Task: estimate the HSE06+D3 result for orthorhombic Ti2I5Br [No. 38].
Answer: cell volume V 582.2 Å³ and number of formula units Z 2

Q: What does DFT-PBEsol give for tetragonal Hf3ZrFe4 [No. 123]?
A: The cell volume V is 119.1 Å³ and the number of formula units Z is 1.

Q: What does r²SCAN+U give for orthorhombic Ba4FeNbO8 [No. 65]?
A: The cell volume V is 442.7 Å³ and the number of atoms in the cell is 28.

Q: What does PET-OMat-S (machine-learned potential) give for rhombohedral MgCN2 [No. 166]?
A: The cell volume V (hexagonal axes) is 134.4 Å³ and the number of formula units Z is 3.

Task: estimate the DFT-r2SCAN result for monoclinic Cr2TiSe4 [No. 12].
Answer: cell volume V (Z = 2) 284.5 Å³

Task: estimate the PET-OMat-S (machine-learned potential) result for triclinic Fe3Co6Ni2Pd4 [No. 1].
Answer: cell volume V (Z = 1) 185.6 Å³

Task: estimate the DFT-r2SCAN result for hexagonal Lu2PdSi3 [No. 194].
Answer: cell volume V 434.4 Å³ and number of atoms in the cell 24

Q: What does PET-OMat-S (machine-learned potential) give for InAl2P2As [P3m1]?
A: The cell volume V (6 atoms) is 140.8 Å³.

Task: estimate the DFT-PBE result for tetragonal Hf2Ir2Sn [No. 127].
Answer: cell volume V 190.6 Å³ and number of atoms in the cell 10

Task: estimate the r²SCAN+U result for triclinic TiV15O24 [No. 1].
Answer: cell volume V (Z = 1) 406.8 Å³

Task: estimate the r²SCAN0 result for Cu2ZnSnSe2S2 [Pmn21].
Answer: cell volume V (Z = 2) 342.5 Å³

Task: estimate the DFT-r2SCAN result for AlNbO4 [P2/c].
Answer: cell volume V 120.4 Å³ and number of formula units Z 2

Task: estimate the DFT-r2SCAN result for cubic NbO [No. 221].
Answer: cell volume V 75.05 Å³ and number of formula units Z 3

Q: What does DFT-r2SCAN give for hexagonal LaNi4Ga [No. 187]?
A: The cell volume V (Z = 1) is 88.26 Å³.

Q: What does r²SCANh give for triclinic KNO [No. 2]?
A: The cell volume V (6 atoms) is 94.38 Å³.

Task: estimate the DFT-r2SCAN result for orthorhombic Li2CaNb2O7 [No. 44].
Answer: cell volume V 280.6 Å³ and number of formula units Z 2